wurtzite BP (P6_3mc) by LAK -> unit-cell volume (Z = 2) 47.24 Å³, volume per atom 11.81 Å³
Sr2Mn(OH)6 (P21/c) by r2SCAN+U -> unit-cell volume (Z = 2) 296.4 Å³
SiPS (Pnma) by DFT (r2SCAN) -> unit-cell volume (Z = 8) 520.8 Å³
LiGaNb2Se4Cl3 (R3) by optB86b-vdW -> unit-cell volume (hexagonal axes) 1579 Å³, number of formula units Z 6, volume per atom 23.92 Å³
PdGeSb (P2_1/c) by r2SCAN+rVV10 -> unit-cell volume 242.5 Å³, number of atoms in the cell 12
LiIn2SbO6 (Pmn21) by DFT (r2SCAN) -> unit-cell volume (Z = 2) 244.4 Å³
Sr16Rh8Ta7AsO48 (I4/m) by r2SCANh -> unit-cell volume (160 atoms) 1970 Å³
KNaCdTe2 (I-4m2) by PET-OMAD-S (machine-learned potential) -> unit-cell volume (Z = 2) 326.0 Å³, volume per atom 32.60 Å³
La3Ru4I (P-6m2) by r2SCAN+rVV10 -> unit-cell volume (Z = 1) 208.8 Å³, volume per atom 26.10 Å³
InSe (I4/mmm) by PET-OMat-S (machine-learned potential) -> unit-cell volume 205.2 Å³, number of atoms in the cell 8, volume per atom 25.66 Å³
HfTi4N4 (I4/m) by DFT (PBEsol) -> unit-cell volume (Z = 2) 193.5 Å³
Y3Mg3PdZn2 (P-62m) by DFT (r2SCAN) -> unit-cell volume 202.0 Å³, number of atoms in the cell 9
SrV2O6 (C2/m) by DFT (r2SCAN) -> unit-cell volume (18 atoms) 278.1 Å³
Hf2TaC2N (Immm) by DFT (r2SCAN) -> unit-cell volume (12 atoms) 140.6 Å³, volume per atom 11.72 Å³
LuHI (R-3m) by r2SCAN+rVV10 -> unit-cell volume (hexagonal axes, Z = 6) 388.1 Å³, volume per atom 21.56 Å³
C7H4CoO2S (C2/c) by r2SCAN+rVV10 -> unit-cell volume (120 atoms) 1349 Å³
Cu2ZnIn2Se2S3 (Cm) by hybrid DFT (HSE06) -> unit-cell volume (20 atoms) 450.0 Å³
In4AlAsP3Sb (P1) by PET-OMAD-S (machine-learned potential) -> unit-cell volume (10 atoms) 263.1 Å³
SrMg7Ag5 (Imm2) by DFT (r2SCAN) -> unit-cell volume 547.8 Å³, number of formula units Z 2, volume per atom 21.07 Å³
LuAlHfO5 (Amm2) by MACE-MPA-0 (machine-learned potential) -> unit-cell volume (Z = 4) 423.5 Å³
cubic MgZrF6 by DFT (PBEsol) -> unit-cell volume 510.1 Å³, number of formula units Z 4, volume per atom 15.94 Å³
SrAlO(BO3) (Pccn) by DFT (r2SCAN) -> unit-cell volume 735.3 Å³, number of atoms in the cell 56, volume per atom 13.13 Å³
FeIn (Cmmm) by DFT (PBEsol) -> unit-cell volume 209.4 Å³, number of atoms in the cell 12, volume per atom 17.45 Å³
NaHTe (P4/nmm) by r2SCAN+D3(BJ) -> unit-cell volume 152.4 Å³, number of atoms in the cell 6